Computed values

Q: What does HSE06 give for Ag6SbAsO8 in P23?
A: The unit-cell volume is 245.8 Å³ and the number of atoms in the cell is 16.

Task: estimate the r2SCAN result for YAuCuIn in F-43m.
Answer: unit-cell volume (Z = 4) 313.2 Å³ and volume per atom 19.58 Å³

Q: What does PBEsol give for AuCs2AsCl6 in P4/mmm?
A: The unit-cell volume is 276.2 Å³, the number of formula units Z is 1 and the volume per atom is 27.62 Å³.

Task: estimate the HSE06 result for V2Mg5Cu2O12 in C2/m.
Answer: unit-cell volume 431.8 Å³, number of atoms in the cell 42 and volume per atom 10.28 Å³

Task: estimate the MACE-MPA-0 (machine-learned potential) result for wolframite InTaO4 in P2/c.
Answer: unit-cell volume (12 atoms) 150.5 Å³

Q: What does r2SCAN+rVV10 give for NbICl3 in Immm?
A: The unit-cell volume (20 atoms) is 566.0 Å³.

Q: What does SevenNet-0 (machine-learned potential) give for BaCa3Au2O4Cl2 in Pm?
A: The unit-cell volume is 256.5 Å³ and the number of formula units Z is 1.

Q: What does r2SCAN+rVV10 give for ordered Cs0.25Rb0.75HgBr3 in R32?
A: The unit-cell volume (hexagonal axes, 60 atoms) is 2782 Å³.

Q: What does r2SCAN+rVV10 give for LiIn3I6 in Fm-3m?
A: The unit-cell volume (40 atoms) is 1502 Å³.

Task: estimate the r2SCAN+rVV10 result for diamond-structure Pb in Fd-3m.
Answer: unit-cell volume (8 atoms) 327.2 Å³ and volume per atom 40.90 Å³

Q: What does EAM (force field) give for Al3Ti5 in Cmmm?
A: The unit-cell volume is 281.7 Å³, the number of atoms in the cell is 16 and the volume per atom is 17.61 Å³.

Task: estimate the PET-OMat-S (machine-learned potential) result for Rh2Mo3W3 in P-4m2.
Answer: unit-cell volume 124.3 Å³ and number of formula units Z 1